Calculated properties

Crystal, Space group, System, Theory, Result
ZnGa2GeN4, I-42m, "carbon-on-nitrogen substitution, μ_i fixed by the host's decomposition phases", r²SCAN with HSE06 band edges, E_form at the VBM (q = +1) 2.53 eV; E_form at the VBM (q = 0) 2.73 eV; E_form at the VBM (q = -1) 4.06 eV
Y6Mg5In, Cmmm, -, r²SCAN, unscreened plasma energy of the conduction electrons 3.02 eV; minimum unscreened plasma energy over polarizations 2.79 eV; lowest plasmon energy 11.69 eV; LSPR quality factor −ε′/ε″ (λ = 633 nm) 0.08; absorptance averaged over the solar spectrum in the opaque limit 46 %; T_lum (film thickness 10 nm) 28 %